First-principles data

Within r2SCAN, Y$_{7}$Fe$_{16}$Co$_{6}$ in Fm$\bar{3}$m is found to have a magnetization M of 1.59 μ_B/atom. Within r2SCAN, Rh2NdSi2 in I4/mmm, no. 139 (remark: 4f moments left out) is found to have a magnetization M of 0.00 μ_B/atom. Within r2SCAN, CsRbH2 in P4/mmm is found to have a magnetization M of 0.00 μ_B/atom. KIr$_{2}$Ga$_{2}$ in I4/mmm was studied in r2SCAN, where its magnetization M equals 0.00 μ_B/atom. Within r2SCAN, dimanganese nitride in P4$_{2}$/mnm is found to have a magnetization M of 0.00 μ_B/atom. Within r2SCAN, cesium hexafluorovanadate(V) in R$\bar{3}$ is found to have a magnetization M of 0.00 μ_B/atom. Within HSE06, CsTl$_{2}$TaO$_{4}$ in Imm2 is found to have a magnetization M of 0.00 μ_B/atom. Within r2SCAN, K2NaScSb2 in Ibam is found to have a magnetization M of 0.00 μ_B/atom. Within r2SCAN, YThP$_{2}$ in Pmmn is found to have a magnetization M of 0.00 μ_B/atom. CrB-type ZrAl in Cmcm was studied in r2SCAN, where its magnetization M equals 0.00 μ_B/atom. Within PBE, Y2Fe3Ir in P63/mmc is found to have a magnetization M of 0.00 μ_B/atom. Re5Ga4Si6 in P4/n was studied in r2SCAN, where its magnetization M equals 0.00 μ_B/atom.